r2SCAN predicts that CsAl(SeO4)2 in P-3 has a mean Bader basin volume (Cs) of 36.7 Å³, a mean Bader basin volume (Al) of 3.2 Å³, a mean Bader basin volume (Se) of 8.1 Å³ and a mean Bader basin volume (O) of 15.9 Å³.
r2SCAN predicts that ZrTiAuIn in P4mm, No. 99 has a mean Bader basin volume (Zr) of 16.5 Å³, a mean Bader basin volume (Ti) of 12.3 Å³, a mean Bader basin volume (Au) of 23.9 Å³ and a mean Bader basin volume (In) of 24.9 Å³.
r2SCAN+rVV10 gives NaTlMgBr4 in P2_1/m, No. 11 a mean Bader basin volume (Na) of 10.5 Å³, a mean Bader basin volume (Tl) of 32.3 Å³, a mean Bader basin volume (Mg) of 6.2 Å³ and a mean Bader basin volume (Br) of 42.0 Å³.
r2SCAN predicts that Y2MnCo3 in P6_3/mmc, No. 194 has a mean Bader basin volume (Y) of 15.2 Å³, a mean Bader basin volume (Mn) of 16.2 Å³ and a mean Bader basin volume (Co) of 17.3 Å³.
r2SCAN+rVV10 gives Rb4CuAuAs2 in C2/m, No. 12 a mean Bader basin volume (Rb) of 28.7 Å³, a mean Bader basin volume (Cu) of 23.6 Å³, a mean Bader basin volume (Au) of 33.3 Å³ and a mean Bader basin volume (As) of 37.5 Å³.
r2SCAN predicts that Hf3Ga4 in Cmcm, No. 63 has a mean Bader basin volume (Hf) of 16.1 Å³ and a mean Bader basin volume (Ga) of 19.2 Å³.
r2SCAN gives Cs3AmF8 in I4/mmm a mean Bader basin volume (Cs) of 35.5 Å³, a mean Bader basin volume (Am) of 13.8 Å³ and a mean Bader basin volume (F) of 15.6 Å³.
r2SCAN gives Cu2ZrSeS2 in C2/m a mean Bader basin volume (Cu) of 13.4 Å³, a mean Bader basin volume (Zr) of 12.9 Å³, a mean Bader basin volume (Se) of 27.3 Å³ and a mean Bader basin volume (S) of 24.4 Å³.